Crystal  Space group  Case  Theory  Remark  Result
Nb2Fe3Ga  P63/mmc  -  r2SCAN  -  number of electrons in occupied 4p states per Ga atom 2.7; occupied Ga 4p band center relative to the Fermi level -3.39 eV
Na4Ho3YSe8  R-3m, #166  -  r²SCAN+rVV10 shifted to the HSE06 gap  -  long-wavelength index of refraction 2.36; electronic dielectric constant 5.59; index of refraction at 589 nm 2.52; birefringence in the long-wavelength limit 0.128; birefringence (λ = 589 nm) 0.175; absorption threshold for vertical transitions at α = 1 μm⁻¹ 3.61 eV
Si0.65Sr0.18Mg0.17O1.41N0.16 glass  -  -  a learned potential  -  mass density 2.939 g/cc; number density 72.237 atoms/nm³; ⟨CN_cation⟩ 4.654
SrTiO2  P4/nmm  -  r²SCAN+U  -  average volume per atom 14.7 Å3/atom
Sr8Bi4H2O  I4/mmm, #139  -  HSE06  -  computed E_g^dir 1.52 eV; computed energy gap including spin-orbit interaction 0.97 eV; computed minimum direct band gap with spin-orbit coupling 0.99 eV
La2MgZrO6  R-3  -  r2SCAN  -  formation enthalpy -3.58 eV per atom
Mg3IrAl3Ge2  P-62m, #189  -  r2SCAN  -  V_zz(Mg) -1.07 ×10²¹ V/m²; Mg quadrupolar asymmetry parameter η_Q 0.14; magnitude of the Mg quadrupole coupling constant 5.17 MHz; highest NQR transition frequency for Mg 1.54 MHz; V_zz(Al) 1.64 ×10²¹ V/m²; Al quadrupolar asymmetry parameter η_Q 0.73
Cs3La3PuTe8  R-3m, #166  -  r²SCAN+rVV10  -  formation energy relative to the convex hull 57 meV/atom; cohesive energy 4.18 eV per atom; ρ 5.14 g/cc; heat of formation with spin-orbit effects included -1.598 eV per atom
Sc2Mg  Cmcm  -  r²SCAN+rVV10  -  bulk modulus B 52 GPa
MgRuRh6  P4/mmm, #123  -  r2SCAN  -  free-carrier plasma energy without interband screening 5.77 eV; minimum unscreened plasma energy over polarizations 4.36 eV; lowest-energy plasmon 8.54 eV; −ε_1/ε_2 at 633 nm 0.83; percentage of solar radiation absorbed by an opaque slab 22 %; luminous transmittance of a 10 nm thick film 10 %
β-boron suboxide  -  at 600 K  r2SCAN  -  median heat-carrier MFP 130 nm; median v_g (heat carriers) 8.1 km s⁻¹; median phonon lifetime (heat-carrying modes) 14 ps
CdCON2H4Cl2  P-1  Cl vacancy, site 2i at 0.29 0.5 0.68  r²SCAN+rVV10 with HSE06 band edges  -  zero-phonon transition energy for hole capture by the q = -1 defect 2.94 eV; relaxation energy E_rel (hole capture, initial charge -1) 1.30 eV; mean phonon energy of the q → q + 1 hole-capture transition with q = -1 36 meV; classical energy barrier for hole capture by multiphonon emission at charge -1 0.52 eV; luminescence band maximum for radiative capture of a hole by the defect with charge -1 1.64 eV; emission FWHM at 300 K for hole capture in charge state -1 0.66 eV
Ca3PBr3  P21/m, #11  -  r²SCAN+rVV10  -  energy separation between the two highest valence bands 0.08 eV
Sr3Al3Ge2SbO14  P321  N on O's site, site 6g at 0.16 0.7 0.33  r²SCAN with HSE06 band edges  -  emission bandwidth at 300 K for electron capture by a center of charge 0 0.74 eV
VOF3 (vanadium oxytrifluoride)  P21/c, #14  (001) surface, F termination above F  r²SCAN+rVV10  -  surface energy 0.29 J m⁻²
substitutional P on the Si site at the Ti(0001)/4H-SiC(0001) interface  -  3.05×10¹⁴ per cm²  r2SCAN  a lone dopant may differ; an idealized interface; this method failed its lab check on Si and Ge  energy difference between the impurity substituting for Si in the 4H-SiC bulk region and the impurity at the main interface site (bulk minus interface) 1.61 eV; energy difference between the impurity on an Si site in the fifth atomic layer of 4H-SiC and at the main interface site, E_layer 5 − E_interface 1.38 eV; energy relative to the main interface site for a dopant substituting for Si in the 3rd atomic layer of 4H-SiC 0.93 eV; relative energy of the substitutional impurity on the Si site in the 1st atomic layer of 4H-SiC (main interface site = 0) 0.00 eV